DFT results

r2SCAN run on CaIn(PO4)2 [C2/m] (remark: metallic, and in good metals electrons carry most of the heat) finished: longitudinal wave speed c_L = 5.60 km/s, speed of sound (transverse waves) = 2.99 km/s, Debye-averaged speed of sound = 3.34 km/s, Debye temperature = 422 K, theoretical minimum κ_L = 1.2 W/(m·K)